DFT results

Within r2SCAN, Be1 S5 Zn4 in I-4m2 (remark: no self-trapped carrier was found) is found to have a hole self-trapping energy of 0.00 eV.
Pt3 Rh3 W2 in Pm was studied in r2SCAN, where its absorption of a small sphere in water (400 to 700 nm) equals 6.2 μm²/μm³ and its absorption of a small sphere in water (700 to 1350 nm) equals 3.0 μm²/μm³.